Calculated properties

[r2SCAN] PmBiO3 in C2: unit-cell volume (20 atoms) = 305.8 Å³
[PBE] CoPd2Ni3 in Amm2: cell volume V (Z = 2) = 149.9 Å³